Simulation summary

We ran r²SCAN on Pd8Al2B (space group C2/m) and found that its formation energy relative to the convex hull is 86 meV per atom, its cohesion energy is 4.68 eV per atom, its total DOS at the Fermi energy is 0.36 per eV per atom, its unrenormalized Sommerfeld coefficient γ0 is 9.3 mJ/(mol K²) and its mass density is 9.84 g/cm^3.

When Nb2O5 (high-temperature form, P2/m) is measured, the standard entropy is 137.2 J/(mol K). We ran r²SCAN, harmonic on R-Nb2O5 and found that its upper-to-lower edge frequency ratio of the lowest phonon band gap (r2SCAN, 1 if no gap) is 1, its r2SCAN ZPE is 70.6 meV per atom and its r2SCAN vibrational entropy at 298 K is 131.6 J/(mol K).

We ran r²SCAN on VCu2Au8 (space group C2/m) and found that its formation energy relative to the convex hull is 52 meV per atom, its cohesion energy is 3.64 eV per atom, its total DOS at the Fermi energy is 0.32 per eV per atom, its unrenormalized Sommerfeld coefficient γ0 is 8.1 mJ/(mol K²), its mass density is 16.14 g/cm^3 and its spin-orbit-corrected formation energy per atom is -0.031 eV per atom.

When HfCu2Zn intermetallic (space group Fm-3m) is calculated with GGA-PBEsol, the wavenumber of the lowest-lying optical phonon at the Brillouin zone centre (negative if imaginary) is 144.3 cm-1, the mean linear expansion coefficient α at 300 K is 12.44 ppm/°C, the average Grüneisen parameter at 300 K is 1.915, the isobaric heat capacity Cp at T = 300 K is 98.60 J/(mol K) and the S_298.15 is 148.80 J/(mol K).

We ran a learned potential, harmonic, on a structure that the potential relaxed and DFT didn't on Na6Cu3P4O16 (space group I-43d) and found that its ω_upper/ω_lower of the lowest phonon gap (MLIP, 1 if none) is 1.04, its EZP (ML potential) is 80.7 meV per atom and its vibrational entropy at 298 K by a learned potential is 568 J/(mol K).

When In6Se3S2 (space group R-3m) is calculated with r²SCAN+rVV10, the formation energy relative to the convex hull is 82 meV per atom, the cohesion energy is 3.27 eV per atom, the total DOS at the Fermi energy is 0.19 per eV per atom, the unrenormalized Sommerfeld coefficient γ0 is 5.1 mJ/(mol K²) and the mass density is 5.94 g/cm^3.

When SrPtGa intermetallic (space group P63/mmc) is calculated with r²SCAN, the formation energy relative to the convex hull is 22 meV per atom, the cohesion energy is 4.34 eV per atom, the total DOS at the Fermi energy is 0.57 per eV per atom, the unrenormalized Sommerfeld coefficient γ0 is 3.99 mJ/(mol K²), the mass density is 8.09 g/cm^3 and the spin-orbit-corrected formation energy per atom is -0.873 eV per atom.

We ran PBEsol+DMFT on BaRh2Ga intermetallic (space group R-3m) and found that its Sommerfeld coefficient is 9.304 mJ/(mol K²).

When the Au2Bi intermetallic is calculated with r²SCAN, the volume change relative to the constituent elements is -10.1 %, the heat of formation is 5.16 kJ/mol, the energy above competing phases is 5.1 kJ/mol, the Young's modulus is 64.0 GPa, the B0 is 111 GPa and the isotropic shear modulus G is 23 GPa.

When Sr2ScAg3Sb4 (space group P-4m2) is calculated with r²SCAN+rVV10, the formation energy relative to the convex hull is 133 meV per atom, the cohesion energy is 3.49 eV per atom, the total DOS at the Fermi energy is 0.41 per eV per atom, the unrenormalized Sommerfeld coefficient γ0 is 9.7 mJ/(mol K²), the mass density is 6.42 g/cm^3 and the spin-orbit-corrected formation energy per atom is -0.614 eV per atom.

When a (0 0 1)-oriented surface of barium copper oxide (Ba2CuO4) (space group I4/mmm) (19.1-Å-thick slab) is calculated with PBEsol+DMFT, the Sommerfeld coefficient is 2.457 mJ/(mol K²).

When a-(SnO2)0.833(SiO2)0.125(Al2O3)0.042 is calculated with r²SCAN+rVV10 (remark: a learned potential made the glass), the vibrational entropy (300 K) is 2.20 k_B per atom and the zero-point energy is 74.7 meV per atom.

We ran PBEsol+DMFT on Ta4V3 (space group P6/mmm) and found that its Sommerfeld coefficient is 21.259 mJ/(mol K²).

We ran PET-OMAD-S (machine-learned potential) on GaAl3Sb4 (space group Pm) and found that its wavenumber of the lowest-lying optical phonon at the Brillouin zone centre (negative if imaginary) is 42.02 cm-1, its mean linear expansion coefficient α at 300 K is 4.117 ppm/°C, its average Grüneisen parameter at 300 K is 0.472, its isobaric heat capacity Cp at T = 300 K is 184.88 J/(mol K) and its S_298.15 is 278.08 J/(mol K).

When Ti5Re4Al intermetallic (space group P4/mmm) is calculated with r²SCAN, harmonic, at constant volume, the r2SCAN harmonic phonon heat capacity at 298 K is 227 J/(mol K).

We ran r²SCAN on ordered Hf0.5Ti0.5NiCuAl (space group P-4m2) and found that its formation energy relative to the convex hull is 9 meV per atom, its cohesion energy is 4.92 eV per atom, its total DOS at the Fermi energy is 0.44 per eV per atom, its unrenormalized Sommerfeld coefficient γ0 is 4.16 mJ/(mol K²), its mass density is 8.05 g/cm^3 and its spin-orbit-corrected formation energy per atom is -0.505 eV per atom.

When barium silver arsenide (BaAg6As2) (space group P4/mmm) is calculated with r²SCAN, the formation energy relative to the convex hull is 24 meV per atom, the cohesion energy is 3.08 eV per atom, the total DOS at the Fermi energy is 0.26 per eV per atom, the unrenormalized Sommerfeld coefficient γ0 is 5.40 mJ/(mol K²) and the mass density is 8.19 g/cm^3.

We ran r²SCAN on MgRh2Ge (space group Fm-3m) and found that its formation energy relative to the convex hull is 0.0 meV per atom, its cohesion energy is 4.76 eV per atom, its total DOS at the Fermi energy is 0.27 per eV per atom, its unrenormalized Sommerfeld coefficient γ0 is 2.56 mJ/(mol K²) and its mass density is 9.07 g/cm^3.

We ran PET-OMAD-S (machine-learned potential) on Ru3Pt intermetallic (space group Pm-3m) and found that its mean linear expansion coefficient α at 300 K is 7.721 ppm/°C, its average Grüneisen parameter at 300 K is 2.507, its isobaric heat capacity Cp at T = 300 K is 96.04 J/(mol K) and its S_298.15 is 126.20 J/(mol K).

We ran r²SCAN on yttrium aluminum vanadium sulfide (Y3AlVS7) (space group P63) and found that its S_vib(50 K) is 24 J/(mol K), its S_vib(100 K) is 92 J/(mol K), its S_vib(200 K) is 228 J/(mol K), its S_vib(298 K) is 329 J/(mol K), its S_vib(600 K) is 526 J/(mol K) and its S_vib(1000 K) is 676 J/(mol K).

When Mg4Rh3Ag intermetallic (space group R-3m) is calculated with r²SCAN, the formation energy relative to the convex hull is 3 meV per atom, the cohesion energy is 3.70 eV per atom, the total DOS at the Fermi energy is 0.37 per eV per atom, the unrenormalized Sommerfeld coefficient γ0 is 6.88 mJ/(mol K²) and the mass density is 6.96 g/cm^3.

When Sc3Al5O12 (space group Ia-3d) is calculated with r²SCAN, quasi-harmonic to first order, at constant pressure, with the electrons' part, if any, the CP (r²SCAN, T = 300 K) is 346 J/(mol K).

We ran r²SCAN on YMgPd2Ga2 intermetallic (space group P-3m1) and found that its formation energy relative to the convex hull is 39 meV per atom, its cohesion energy is 4.06 eV per atom, its total DOS at the Fermi energy is 0.45 per eV per atom, its unrenormalized Sommerfeld coefficient γ0 is 6.42 mJ/(mol K²) and its mass density is 7.04 g/cm^3.

When strontium hafnium molybdenum oxide (Sr2HfMoO6) (space group P21/c) is calculated with r²SCAN+U, the S_vib(50 K) is 16 J/(mol K), the S_vib(100 K) is 62 J/(mol K), the S_vib(200 K) is 155 J/(mol K), the S_vib(298 K) is 230 J/(mol K), the S_vib(600 K) is 385 J/(mol K) and the S_vib(1000 K) is 507 J/(mol K).

We ran r²SCAN on zirconium nickel antimonide (Zr2Ni2Sb) (space group P4/mbm) and found that its formation energy relative to the convex hull is 42 meV per atom, its cohesion energy is 5.25 eV per atom, its total DOS at the Fermi energy is 0.41 per eV per atom, its unrenormalized Sommerfeld coefficient γ0 is 4.80 mJ/(mol K²), its mass density is 8.16 g/cm^3 and its spin-orbit-corrected formation energy per atom is -0.601 eV per atom.

When Zr2WMoS8 (space group Pmm2) is calculated with PBEsol+DMFT, the Sommerfeld coefficient is 15.49 mJ/(mol K²).

When FeCu4 intermetallic (space group R-3m) is calculated with r²SCAN, the formation energy relative to the convex hull is 70 meV per atom, the cohesion energy is 3.98 eV per atom, the total DOS at the Fermi energy is 0.44 per eV per atom, the unrenormalized Sommerfeld coefficient γ0 is 5.20 mJ/(mol K²) and the mass density is 8.88 g/cm^3.

When 1T-VTe2 (space group P-3m1) (+3% equibiaxial strain in (0001)) is calculated with PBEsol+DMFT, the Sommerfeld coefficient is 20.367 mJ/(mol K²).

When PdAu2Ga3 (space group Pmc21) is calculated with r²SCAN, the formation energy relative to the convex hull is 30 meV per atom, the cohesion energy is 3.58 eV per atom, the total DOS at the Fermi energy is 0.21 per eV per atom, the unrenormalized Sommerfeld coefficient γ0 is 3.00 mJ/(mol K²), the mass density is 11.72 g/cm^3 and the spin-orbit-corrected formation energy per atom is -0.344 eV per atom.

When Ba4Mo2SO7 (space group C2/m) is calculated with PBEsol+DMFT, the Sommerfeld coefficient is 39.21 mJ/(mol K²).

When MgTiRh4Zn2 intermetallic (space group P4/mmm) is calculated with r²SCAN, the S_vib(50 K) is 16.0 J/(mol K), the S_vib(100 K) is 70.4 J/(mol K), the S_vib(200 K) is 172.0 J/(mol K), the S_vib(298 K) is 243.2 J/(mol K), the S_vib(600 K) is 377.6 J/(mol K) and the S_vib(1000 K) is 478.4 J/(mol K).

We ran r²SCAN on LaIrGeP (space group P4/nmm) and found that its formation energy relative to the convex hull is 50 meV per atom, its cohesion energy is 5.65 eV per atom, its total DOS at the Fermi energy is 0.34 per eV per atom, its unrenormalized Sommerfeld coefficient γ0 is 3.24 mJ/(mol K²), its mass density is 8.63 g/cm^3 and its spin-orbit-corrected formation energy per atom is -1.055 eV per atom.